* PrRu2B2 (Fddd, #70), (111) face: RPBE (remark: on (111), nearest to B and Ru) dissociative adsorption barrier of gas-phase N$_2$ (RPBE) 0.68 eV, dissociation barrier of adsorbed N$_2$ (RPBE) 1.54 eV, DFT-RPBE transition state energy for dissociative chemisorption of N$_2$ 0.68 eV, RPBE energy of N$_2$ fragments coadsorbed on neighboring sites -0.39 eV
* InLaNi (C2/m), (100) surface: RPBE (remark: on (100), nearest to In and Ni) dissociative adsorption barrier of gas-phase N$_2$ (RPBE) 0.77 eV, DFT-RPBE transition state energy for dissociative chemisorption of N$_2$ 0.77 eV, RPBE energy of N$_2$ fragments coadsorbed on neighboring sites -0.26 eV
* Ni$_2$ScSi$_2$ (I4/mmm), (103) surface: RPBE (remark: on (103), nearest to Si) dissociative adsorption barrier of gas-phase N$_2$ (RPBE) 1.23 eV, dissociation barrier of adsorbed N$_2$ (RPBE) 1.51 eV, DFT-RPBE transition state energy for dissociative chemisorption of N$_2$ 1.23 eV, RPBE energy of N$_2$ fragments coadsorbed on neighboring sites 0.01 eV